{"formula": "hexagonal AsO4Tl3 (11-20)", "sg": "P63, hexagonal", "case": "top layer Tl, then TlO", "xc": "DFT (r2SCAN)", "tensile surface stress averaged over directions [N/m]": 0.1}
{"formula": "monoclinic potassium lead neptunium chloride KPb2NpCl8", "sg": "P2/m, monoclinic", "xc": "r2SCAN+rVV10 shifted to the HSE06 gap", "onset of direct absorption at 1 per μm [eV]": 3.24, "theoretical onset above band gap [eV]": 0.20, "onset of direct absorption at 10 per μm [eV]": 4.30, "direct absorption at 589 nm [per μm]": 0.00, "efficiency of an ideal solar cell 0.5 μm thick by direct absorption [%]": 2.5}
{"formula": "cubic O4SiTi", "sg": "F-43m, cubic", "xc": "DFT (r2SCAN)", "energy above hull [meV/atom]": 85, "cohesive energy [eV/atom]": 6.54, "density [g/cm³]": 1.89}
{"formula": "hexagonal Ba2H3NO6 (10-11)", "sg": "P-62m, hexagonal", "case": "top layer half a layer of OH, then Ba, from the bulk band edges", "xc": "DFT (r2SCAN)", "surface electron affinity [eV]": 1.93}
{"formula": "tetragonal V2Pd intermetallic", "sg": "P4/nmm, tetragonal", "case": "(100) facet, slab thickness = 5.9 Å", "xc": "DFT (PBEsol)", "surface energy [J/m2]": 2.67}
{"formula": "Mg2RhBi", "sg": "P4/mmm", "xc": "DFT (r2SCAN)", "unscreened plasma energy of free electrons [eV]": 7.24, "least unscreened plasma energy over polarisations [eV]": 5.77, "lowest plasmon [eV]": 12.63, "plasmonic quality −ε1/ε2 at 633 nm": 1.1, "sunlight absorbed by an opaque piece [%]": 25, "daylight through a 10 nm film [%]": 33}
{"formula": "orthorhombic lithium thallium plutonium sulfide LiTlPu2S4", "sg": "Cmcm, orthorhombic", "xc": "DFT (r2SCAN)", "largest spin moment within a sphere [μB]": 4.71}
{"formula": "2H-TaS2", "sg": "P63/mmc", "case": "Hf substituting for Ta, 1 in 8", "xc": "DFT (LDA)", "remark": "doubtful: it includes the strain energy of another functional's geometry", "substitution energy [eV]": -0.45}
{"formula": "Zr2MoPd", "sg": "P4/mmm", "xc": "DFT (r2SCAN)", "states at the Fermi level [per eV per atom]": 0.61}
{"formula": "TlTbTe2", "sg": "R-3m", "xc": "r2SCAN with spin–orbit coupling", "remark": "The undoped crystal's own electrons and holes change the coefficient by 10 μV/K or more up to 10¹⁸ per cm³ at 900 K, and the second set's often at heavier doping and lower temperature too. Those values hang on the gap, and on giving electrons and holes the same relaxation time. r2SCAN usually makes a gap too narrow. In the DFT code and without spin-orbit coupling, HSE06 gives these bands a gap of 0.94 eV", "undoped conductivity over relaxation time (a, 600 K) [×10¹⁸ per Ω m s]": 0.016, "undoped conductivity over relaxation time (a, 900 K) [×10¹⁸ per Ω m s]": 0.22, "undoped conductivity over relaxation time (c, 600 K) [×10¹⁸ per Ω m s]": 0.014, "undoped conductivity over relaxation time (c, 900 K) [×10¹⁸ per Ω m s]": 0.19}
{"formula": "triclinic B4F2H5NaO8", "sg": "P-1, triclinic", "xc": "DFT (r2SCAN)", "distance to the next valence band [eV]": 0.00}
{"formula": "ZnTe", "sg": "F-43m", "xc": "r2SCAN and r2SCAN+rVV10", "remark": "signs depend on the cell's orientation", "ions' part of the Pockels coefficient (r41) [pm/V]": -0.12}
{"formula": "orthorhombic cesium cadmium titanium sulfide Cs2CdTiS4", "sg": "Fddd, orthorhombic", "xc": "r2SCAN+rVV10 shifted to the HSE06 gap", "refractive index at long wavelengths": 2.06, "electronic permittivity": 4.26, "refractive index at 589 nm": 2.16, "birefringence at long wavelengths": 0.100, "birefringence at 589 nm": 0.116, "Abbe number": 14}
{"formula": "TaFe5", "sg": "Cmmm", "xc": "DFT (r2SCAN)", "absorption of a small sphere in water (400 to 700 nm) [μm²/μm³]": 11, "absorption of a small sphere in water (700 to 1350 nm) [μm²/μm³]": 4.1}
{"formula": "tetragonal FeGa2MnPt2Ti2", "sg": "P-4m2, tetragonal", "xc": "DFT (r2SCAN)", "volume [Å³/atom]": 14.4}
{"formula": "Zr6MnTe2", "sg": "P-62m", "xc": "DFT (r2SCAN)", "volume [Å³/atom]": 21.6}
{"formula": "triclinic C18H30Br2N6O8", "sg": "P-1, triclinic", "xc": "r2SCAN+rVV10", "distance to the next valence band [eV]": 0.00}
{"formula": "tetragonal FGaMoO4", "sg": "P4/nmm, tetragonal", "xc": "r2SCAN with spin–orbit coupling", "valence spin splitting [meV]": 0.00, "valence spin splitting coefficient α [eV Å]": 0.00, "conduction spin splitting [meV]": 0.00, "conduction spin splitting coefficient α [eV Å]": 0.00}
{"formula": "Ca3SeC3", "sg": "Cmmm", "xc": "DFT (r2SCAN)", "volume [Å³/atom]": 21.0}
{"formula": "monoclinic gallium selenide GaSe", "sg": "C2/m, monoclinic", "case": "V_Se center, Wyckoff 4i, x = 0.34, y = 0, z = 0.94, growth conditions giving the defect its lowest formation energy", "xc": "r2SCAN+rVV10 with HSE06 band edges", "remark": "further charges may be stable", "formation energy with Fermi level at valence band top (charge +2) [eV]": 1.43, "formation energy with Fermi level at valence band top (charge +1) [eV]": 1.62, "formation energy with Fermi level at valence band top (charge 0) [eV]": 1.60, "formation energy with Fermi level at valence band top (charge -1) [eV]": 3.11, "formation energy with Fermi level at valence band top (charge -2) [eV]": 4.86, "formation energy with Fermi level at valence band top (charge -3) [eV]": 7.65}
{"formula": "cubic Cs3FO4Te", "sg": "P-43m, cubic", "xc": "r2SCAN+rVV10", "bulk over shear modulus": 2.69, "longitudinal sound speed [km/s]": 3.02, "transverse sound speed [km/s]": 1.51, "mean sound speed [km/s]": 1.69, "Debye temperature [K]": 171, "minimum lattice thermal conductivity [W/(m K)]": 0.39}
{"formula": "trigonal rubidium silver zirconium chloride RbAgZrCl6", "sg": "P-31c, trigonal", "xc": "r2SCAN+rVV10", "energy above hull [meV/atom]": 46, "cohesive energy [eV/atom]": 3.86, "density [g/cm³]": 2.98}
{"formula": "Hf2NiGa3", "sg": "Cm", "xc": "DFT (r2SCAN)", "states at the Fermi level [per eV per atom]": 0.40}
{"formula": "hexagonal PdPtAl intermetallic", "sg": "P63/mmc, hexagonal", "xc": "DFT (r2SCAN)", "resistivity times mean free path along worst axis [×10⁻¹⁶ Ω m²]": 28.1}